When tetragonal Rb₂CuHgCl₆ [No. 139] is calculated with r2SCAN+U+rVV10, the field gradient Vzz (Rb) is -0.30 ×10²¹ V/m², the field gradient's asymmetry (Rb) is 0.00, the quadrupole coupling size (Rb) is 0.962 MHz, the highest NQR line (Rb) is 0.481 MHz, the field gradient Vzz (Cu) is -10.9 ×10²¹ V/m² and the field gradient's asymmetry (Cu) is 0.00. When orthorhombic Zr₂CoGe [No. 31] is calculated with r²SCAN, the field gradient Vzz (Co) is 4.09 ×10²¹ V/m², the field gradient's asymmetry (Co) is 0.60, the quadrupole coupling size (Co) is 41.5 MHz, the highest NQR line (Co) is 8.56 MHz, the field gradient Vzz (Ge) is -3.49 ×10²¹ V/m² and the field gradient's asymmetry (Ge) is 0.88. When orthorhombic BaZnO₂ [No. 33] is calculated with r²SCAN, the field gradient Vzz (Ba) is -7.91 ×10²¹ V/m², the field gradient's asymmetry (Ba) is 0.61, the quadrupole coupling size (Ba) is 45.1 MHz, the highest NQR line (Ba) is 23.9 MHz, the field gradient Vzz (Zn) is -2.55 ×10²¹ V/m² and the field gradient's asymmetry (Zn) is 0.12. We ran r²SCAN on trigonal YRhTeO₆ [No. 163] and found that its field gradient Vzz (Y) is -3.54 ×10²¹ V/m², its field gradient's asymmetry (Y) is 0.00, its field gradient Vzz (Rh) is -2.10 ×10²¹ V/m², its field gradient's asymmetry (Rh) is 0.00, its field gradient Vzz (Te) is 4.95 ×10²¹ V/m² and its field gradient's asymmetry (Te) is 0.00. When tetragonal MgAu₅Zn [No. 123] is calculated with r²SCAN, the field gradient Vzz (Mg) is -0.04 ×10²¹ V/m², the field gradient's asymmetry (Mg) is 0.00, the quadrupole coupling size (Mg) is 0.193 MHz, the highest NQR line (Mg) is 0.058 MHz, the field gradient Vzz (Zn) is -1.64 ×10²¹ V/m² and the field gradient's asymmetry (Zn) is 0.00. We ran r2SCAN+rVV10 on trigonal RbPbInBr₆ [No. 163] and found that its field gradient Vzz (In) is -0.57 ×10²¹ V/m², its field gradient's asymmetry (In) is 0.00, its quadrupole coupling size (In) is 10.6 MHz, its highest NQR line (In) is 1.76 MHz, its field gradient Vzz (Br) is 21.5 ×10²¹ V/m² and its field gradient's asymmetry (Br) is 0.78. We ran r²SCAN on monoclinic Mg₈NiAg₂ [No. 12] and found that its field gradient Vzz (Ni) is 1.07 ×10²¹ V/m², its field gradient's asymmetry (Ni) is 0.88, its quadrupole coupling size (Ni) is 4.19 MHz, its highest NQR line (Ni) is 2.35 MHz, its field gradient Vzz (Ag) is 2.72 ×10²¹ V/m² and its field gradient's asymmetry (Ag) is 0.70. We ran r2SCAN+U on monoclinic Rb₃SrPu₂O₉ [No. 8] and found that its field gradient Vzz (Sr) is -1.91 ×10²¹ V/m², its field gradient's asymmetry (Sr) is 0.12, its quadrupole coupling size (Sr) is 14.1 MHz and its highest NQR line (Sr) is 2.35 MHz. We ran r²SCAN on orthorhombic Ca₂HfS₄ [No. 55] and found that its field gradient Vzz (Ca) is 2.22 ×10²¹ V/m², its field gradient's asymmetry (Ca) is 0.74, its quadrupole coupling size (Ca) is 2.19 MHz, its highest NQR line (Ca) is 0.443 MHz, its field gradient Vzz (Hf) is -16.1 ×10²¹ V/m² and its field gradient's asymmetry (Hf) is 0.36. When orthorhombic SrIrAl₂ [No. 63] is calculated with r²SCAN, the field gradient Vzz (Sr) is -9.70 ×10²¹ V/m², the field gradient's asymmetry (Sr) is 0.61, the quadrupole coupling size (Sr) is 71.5 MHz, the highest NQR line (Sr) is 11.6 MHz, the field gradient Vzz (Al) is 4.07 ×10²¹ V/m² and the field gradient's asymmetry (Al) is 0.01. We ran r²SCAN on trigonal Hf₂NbC₃ [No. 164] and found that its field gradient Vzz (Hf) is 2.11 ×10²¹ V/m², its field gradient's asymmetry (Hf) is 0.00, its quadrupole coupling size (Hf) is 172 MHz, its highest NQR line (Hf) is 36.9 MHz, its field gradient Vzz (Nb) is -2.92 ×10²¹ V/m² and its field gradient's asymmetry (Nb) is 0.00. When TaWO5 [C2/c] is calculated with r2SCAN+U, the field gradient Vzz (Ta) is 37.4 ×10²¹ V/m², the field gradient's asymmetry (Ta) is 0.60, the quadrupole coupling size (Ta) is 2870 MHz, the highest NQR line (Ta) is 592 MHz, the field gradient Vzz (W) is 28.1 ×10²¹ V/m² and the field gradient's asymmetry (W) is 0.37.